Simulation summary

According to r2SCAN+rVV10, the (111̄) surface plane of In₁₅Cd₈RhGe₈As₃₂ in P1 has a surface energy γ of 0.70 J/m^2.